DFT results

hexagonal ZnCaGe [P63/mmc, hexagonal], neutral Ge vacancy, 24-atom simulation cell by HSE06 → density of states within about 0.4 eV of the Fermi level 0.270 states/eV per atom
orthorhombic Co6Rh3Pd [Amm2, orthorhombic] by r2SCAN → density of states within about 0.4 eV of the Fermi level 1.013 states/eV per atom, spin polarisation near the Fermi level -47.43 %, largest spin moment on one atom 2.030 μB
orthorhombic BiPbIn [Pnma, orthorhombic] by LAK (remark: doubtful) → density of states within about 0.4 eV of the Fermi level 0.454 states/eV per atom
orthorhombic PdAg3Ca3Sr [Pmm2, orthorhombic] by SOGGA → density of states within about 0.4 eV of the Fermi level 0.574 states/eV per atom
tetragonal Al3ZnRu2 [P4/mmm, tetragonal] by WC → density of states within about 0.4 eV of the Fermi level 0.299 states/eV per atom
PtBr2 [Pa-3] by HSE06 → density of states within about 0.4 eV of the Fermi level 0.417 states/eV per atom
PdRu7Si4 [I-42m] by HSE12 → density of states within about 0.4 eV of the Fermi level 0.695 states/eV per atom
orthorhombic BiAu3Sr2 [Fmmm, orthorhombic], neutral native Au interstitial, 36-atom simulation cell by PBEsol → density of states within about 0.4 eV of the Fermi level 0.331 states/eV per atom
trigonal Mo2Ti3Si3C8 [P3m1, trigonal], Al atom occupying a Si lattice site (site 1 of 3), dopant: Al, 8.33% by r2SCAN → density of states within about 0.4 eV of the Fermi level 0.326 states/eV per atom
cubic Tl2Mg6N [Fm-3m, cubic] by AM05 → density of states within about 0.4 eV of the Fermi level 0.389 states/eV per atom
triclinic Al3Pd7 [P-1, triclinic], In atom occupying an Al lattice site (10-fold site), sublattice concentration 1/9 by r2SCAN → density of states within about 0.4 eV of the Fermi level 0.297 states/eV per atom
monoclinic Zr2Ni2Ge3 [P21/m, monoclinic], Au atom occupying a Ni lattice site, sublattice concentration 1/8 by LDA → density of states within about 0.4 eV of the Fermi level 0.494 states/eV per atom
cubic Fe9Mn7 [Pm-3m, cubic], Mo atom occupying a Fe lattice site (next to 8 Fe), sublattice concentration 1/18 by MS-B86bl → density of states within about 0.4 eV of the Fermi level 0.903 states/eV per atom, spin polarisation near the Fermi level 74.09 %, net spin moment of the cell 49.04 μB, largest spin moment on one atom 2.587 μB
trigonal Fe3LaSr2O9 [P-3m1, trigonal], (0001) biaxial strain, ε = -0.5% by r2SCAN → density of states within about 0.4 eV of the Fermi level 0.225 states/eV per atom, spin polarisation near the Fermi level -12.37 %, largest spin moment on one atom 3.472 μB, energy relative to the unstrained cell 0.681 meV/atom, mean in-plane stress, positive in tension -1.717 GPa; vs experiment: unstrained Fe3LaSr2O9 (phase not stated): ordered moment = 2.8 μB (for Fe, Fe5+ site, charge-ordered state, approximate, neutron diffraction)
cubic USi3 [Pm-3m, cubic] by r²SCAN+SOC → density of states within about 0.4 eV of the Fermi level 0.802 states/eV per atom
NbS2 [C2/m] by rSCAN → density of states within about 0.4 eV of the Fermi level 0.508 states/eV per atom
tetragonal Sn4Pt3RhCa2 [P-4m2, tetragonal], neutral Pt on the Sn site (site 2 of 3), 30-atom simulation cell by HSE06 → density of states within about 0.4 eV of the Fermi level 0.404 states/eV per atom
trigonal PtZr2HfTe8 [P3m1, trigonal], neutral Zr vacancy (site 2 of 2), 36-atom simulation cell by HSE06+D3(BJ) (remark: doubtful: the cell's symmetry or starting geometry may have kept it from a lower structure) → density of states within about 0.4 eV of the Fermi level 0.240 states/eV per atom
tetragonal Al3W8C [P422, tetragonal] by LDA → density of states within about 0.4 eV of the Fermi level 0.644 states/eV per atom
tetragonal GaAlZnV [I-4m2, tetragonal], 1/1 superlattice by r2SCAN → density of states within about 0.4 eV of the Fermi level 0.546 states/eV per atom
TiTaIr2Co4 [Pmm2], neutral Co-on-Ti antisite, 32-atom cell by r2SCAN → density of states within about 0.4 eV of the Fermi level 0.752 states/eV per atom, spin polarisation near the Fermi level -52.98 %, net spin moment of the cell 21.48 μB, largest spin moment on one atom 2.178 μB
trigonal Mo4W2C5Si [P3m1, trigonal] by TASK → density of states within about 0.4 eV of the Fermi level 0.305 states/eV per atom
tetragonal Ti4Hf3N7 [I4mm, tetragonal], C atom occupying a N lattice site (site 1 of 7), dopant: C, 14.3% by HSE06 → density of states within about 0.4 eV of the Fermi level 0.266 states/eV per atom
orthorhombic Al2Ru3B2 [Cmmm, orthorhombic], Si atom occupying an Al lattice site, sublattice concentration 1/10 by HSE06 (remark: doubtful: the cell isn't fully relaxed) → density of states within about 0.4 eV of the Fermi level 0.184 states/eV per atom
Mg3PdAu5Zn3 [Imm2], +1.5% uniaxial strain along [100], other dimensions held by HSEsol → density of states within about 0.4 eV of the Fermi level 0.226 states/eV per atom
Ag2CuAlSe4 [I-4], neutral O interstitial, 32-atom cell by SOGGA → density of states within about 0.4 eV of the Fermi level 0.615 states/eV per atom
monoclinic Si8Ge3C3Sn2 [Pm, monoclinic], at p = 4.5 GPa by PBEsol+D3 → density of states within about 0.4 eV of the Fermi level 0.135 states/eV per atom
hexagonal Ni4LaB [P6/mmm, hexagonal], C atom occupying a B lattice site, sublattice concentration 1/6 by HSE12s → density of states within about 0.4 eV of the Fermi level 0.362 states/eV per atom
orthorhombic NiPd2Fe8Mn [Pmm2, orthorhombic], uniaxially strained by +1.2% along [001] by HISS → density of states within about 0.4 eV of the Fermi level 0.271 states/eV per atom, spin polarisation near the Fermi level -40.25 %, largest spin moment on one atom 3.819 μB
Zr4Ag4Si5Ge3 [I-42m] by SOGGA → density of states within about 0.4 eV of the Fermi level 0.400 states/eV per atom
AgNbTaS4, neutral Nb vacancy in a sheet, 28-atom simulation cell by HSE12s+SOC → density of states within about 0.4 eV of the Fermi level 0.375 states/eV per atom
tetragonal In2Ru [P4/mmm, tetragonal] by HSE06 → density of states within about 0.4 eV of the Fermi level 0.341 states/eV per atom, shear modulus (Hill average) 63.30 GPa, Young's modulus (Hill average) 161.4 GPa, Poisson's ratio (Hill average) 0.275, longitudinal speed of sound in a polycrystal 4.823 km/s, transverse speed of sound in a polycrystal 2.688 km/s